Simulation summary

intermetallic Y2ReAl3 (R-3m) / DFT (r2SCAN) / elastic shear modulus: 68 GPa / E: 169 GPa
rubidium niobium chloride (Rb2NbCl6) (I4/mmm) / r2SCAN+rVV10 / elastic shear modulus: 8.2 GPa / E: 21.5 GPa / Poisson's coefficient ν: 0.31 / density: 3.20 g/cm³ / bulk modulus B: 18.8 GPa / A_U: 0.40